Calculated properties

Q: What does r2SCAN give for LaNi3As2 (space group C2/m)?
A: The Fermi-level density of states is 0.80 per eV per atom.

Task: estimate the r2SCAN result for Nb2VFe5B2 (space group #127).
Answer: Fermi-level density of states 0.39 per eV per atom